DFT results

crystal & space group & functional & volume-normalized absorption cross section of a small nanosphere in water (400–700 nm) [μm²/μm³] & volume-normalized absorption cross section of a small nanosphere in water (700–1350 nm) [μm²/μm³] \\
\hline
Pd$_2$Pt$_2$Cu$_5$ & P$\bar{1}$ & r2SCAN meta-GGA & 17 & 4.0 \\
TmRu$_2$Si$_2$ & I4/mmm & r2SCAN meta-GGA & 18 & 8.2 \\
half-Heusler YPtBi & - & r2SCAN+rVV10 & 11 & 2.4 \\
Ca$_2$ScInO & P4/mmm & r2SCAN meta-GGA & 21 & 4.9 \\